First-principles data

Q: What does r2SCAN+rVV10 give for monoclinic Ba2BiPaS6 [C2/m, #12]?
A: The mean Bader basin volume (Ba) is 28.5 Å³, the mean Bader basin volume (Bi) is 20.7 Å³, the mean Bader basin volume (Pa) is 18.4 Å³ and the mean Bader basin volume (S) is 31.1 Å³.

Task: estimate the DFT-HSE06 result for monoclinic C5H8AgBrN2 [C2/c, #15].
Answer: theoretical band gap 4.03 eV

Task: estimate the r2SCAN+rVV10 result for Cm2SeCl4 [C2/c].
Answer: distance to the next valence band of its spin 0.01 eV

Q: What does DFT-r2SCAN give for hexagonal BaSrAu4 [P6/mmm, #191]?
A: The elastic constant (C11) is 103 GPa, the elastic constant (C12) is 74.8 GPa, the elastic constant (C13) is 34.1 GPa, the elastic constant (C33) is 55.1 GPa and the elastic constant (C44) is 21.4 GPa.

Task: estimate the r2SCAN+rVV10 result for C10H6O2S2 [P21/c].
Answer: mean Bader basin volume (C) 10.3 Å³, mean Bader basin volume (H) 6.1 Å³, mean Bader basin volume (O) 17.3 Å³ and mean Bader basin volume (S) 23.4 Å³

Task: estimate the r2SCAN+rVV10 result for rhombohedral SrCaTeSe [R3m, #160].
Answer: vibrational free energy (50 K) 22 meV/atom, vibrational free energy (100 K) 17 meV/atom, vibrational free energy (200 K) -8 meV/atom, vibrational free energy (298 K) -44 meV/atom, vibrational free energy (600 K) -199 meV/atom and vibrational free energy (1000 K) -465 meV/atom

Q: What does DFT-PBEsol give for CoAlGe [P4/nmm] (+2% biaxial strain in the (110) plane, other dimensions held)?
A: The lowest optical phonon at the zone centre (negative if imaginary) is 133.6 cm⁻¹.

Q: What does SCAN+rVV10 give for trigonal InTlF6 [P-3, #147] (remark: doubtful: it includes the strain energy of another functional's geometry)?
A: The formation energy is -2.34 eV per atom.